## TaO2 (100)/LaAsTe (001)
r2SCAN+rVV10 results
remark: this method failed a lab check: work of separation
work of separation: 1.12 J/m²

## rock salt-derived Mg2NbN3(10-1) (C2/m, monoclinic)
r²SCAN results
surface ionization energy: 4.51 eV

## C14H17ClN2 (P-1, triclinic)
r2SCAN+rVV10 results
electron effective mass: 2.60 m_e

## Ba2GeO4 (P21/c, monoclinic), nitrogen incorporated on the oxygen sublattice (NO), site 4e at 0.23 0.18 0.93
HSE results
transition level above valence band (+3/+2): 1.08 eV
transition level below conduction band (+3/+2): 4.75 eV
transition level above valence band (0/-1): 2.50 eV
transition level below conduction band (0/-1): 3.33 eV

## Nb-W compound NbW (Fd-3m, cubic)
r²SCAN results
interband ε2 (0.5 eV): 53
interband ε2 (0.75 eV): 35
interband ε2 (1 eV): 20
interband ε2 (1.25 eV): 19
interband ε2 (1.5 eV): 23
interband ε2 (2 eV): 22

## B2 TiRu, -1.5% uniaxial strain along [111]
r²SCAN results
reflectance at 589 nm: 59.46 %
extinction coefficient at 589 nm: 3.376
refractive index at 193 nm: 0.856

## Sm-Pd-Cd compound SmPdCd (P-62m, hexagonal)
r²SCAN results
shear modulus: 25.0 GPa
Young's modulus: 68.4 GPa
Poisson ratio: 0.37
density: 9.18 g/cm³
hydrostatic bulk modulus: 86.1 GPa
universal anisotropy index: 0.34

## MgAg4Au5 (P4/mmm)
r²SCAN results
mean interband ε2 from 800 to 2500 nm: 24